First-principles data

Formula & Symmetry & Method & Result \\
\hline
Hf$_{3}$Ta$_{2}$Al$_{2}$Si & Cmcm & DFT-r2SCAN & unit cell volume 584.6 Å³; number of atoms in the cell 32 \\
FeSb$_{2}$ & Pnnm & PET-OMAD-S (machine-learned potential) & unit cell volume (Z = 2) 115.9 Å³ \\
CsMgCd & I$\bar{4}$2m & DFT-r2SCAN & unit cell volume 1003 Å³; number of atoms in the cell 24 \\
Ge$_{4}$RuP$_{4}$ & P1 & DFT-r2SCAN & unit cell volume (Z = 1) 163.3 Å³ \\
BaGdO$_{2}$ & R$\bar{3}$m & DFT-r2SCAN & unit cell volume (hexagonal axes) 208.1 Å³; number of formula units Z 3 \\
NaCrSi$_{2}$O$_{6}$ & C2/c & r²SCAN+U & unit cell volume 420.4 Å³; number of formula units Z 4 \\
Sn2CdSeTe2 & P3m1 & DFT-PBE & unit cell volume 177.5 Å³; number of atoms in the cell 6 \\
Ac$_{4}$Se$_{3}$SCl$_{4}$ & P$\bar{4}$3m & DFT-PBEsol & unit cell volume (Z = 1) 356.1 Å³ \\